Task: estimate the r2SCAN result for Co3Pt2Rh2 (C2/m, monoclinic).
Answer: plasma energy ħω_p 4.70 eV, root-mean-square Fermi velocity 3.39 ×10⁵ m/s, electrical resistivity times electron MFP 9.07 ×10⁻¹⁶ Ω m², smallest intraband plasma frequency 4.40 eV, largest principal value of ω_p 4.88 eV and figure of merit ρλ along the optimal transport axis 8.07 ×10⁻¹⁶ Ω m²